Hf2ZrCAs in R3m was studied in r2SCAN, where its volume of the unit cell (hexagonal axes, 15 atoms) equals 266.4 Å³ and its volume per atom equals 17.76 Å³. K3TaPo3Se in R3m was studied in r2SCAN+rVV10, where its volume of the unit cell (hexagonal axes) equals 919.9 Å³ and its number of atoms in the cell equals 24. Ni2GeSi in Pmn2_1 was studied in SevenNet-0 (machine-learned potential), where its volume of the unit cell equals 103.2 Å³ and its number of formula units Z equals 2. cerium gold germanide (CeAu2Ge2) in Fmmm was studied in SevenNet-l3i5 (machine-learned potential), where its volume of the unit cell (20 atoms) equals 420.2 Å³ and its volume per atom equals 21.01 Å³. Mg30Zn8ZrO40 in P3 was studied in r2SCAN, where its volume of the unit cell equals 756.8 Å³ and its number of formula units Z equals 1. Within PBEsol, LaHgGa in P63/mmc is found to have a volume of the unit cell of 146.5 Å³ and a number of formula units Z of 2. Sr2SbBr in R-3m was studied in r2SCAN, where its volume of the unit cell (hexagonal axes, 12 atoms) equals 444.4 Å³. Within PET-OMat-S+D3(BJ) (machine-learned potential), BaSrO2 in R-3m is found to have a volume of the unit cell (hexagonal axes) of 231.7 Å³, a number of formula units Z of 3 and a volume per atom of 19.31 Å³. intermetallic Ag4In in R-3m was studied in r2SCAN, where its volume of the unit cell (hexagonal axes) equals 279.0 Å³, its number of formula units Z equals 3 and its volume per atom equals 18.60 Å³. neodymium osmium oxide (Nd3OsO7) in Cmcm was studied in r2SCAN, where its volume of the unit cell equals 616.9 Å³ and its number of formula units Z equals 4. cadmium zinc nitride (Cd3ZnN) in Pm-3m was studied in PET-OMat-S (machine-learned potential), where its volume of the unit cell equals 99.77 Å³ and its number of atoms in the cell equals 5. intermetallic ZrTiNb in P-6m2 was studied in PET-OMAD-S (machine-learned potential), where its volume of the unit cell (Z = 1) equals 55.67 Å³ and its volume per atom equals 18.56 Å³. Within rev-vdW-DF2, Ba6S5Te in C2/m is found to have a volume of the unit cell of 841.1 Å³ and a number of formula units Z of 2. GaAlNP in R3m was studied in PBEsol, where its volume of the unit cell (hexagonal axes, Z = 3) equals 180.9 Å³. Within HISS, GaSeS in P1 is found to have a volume of the unit cell (6 atoms) of 147.6 Å³. Within LDA, titanium arsenide (TiAs) in P6_3/mmc is found to have a volume of the unit cell (8 atoms) of 131.2 Å³.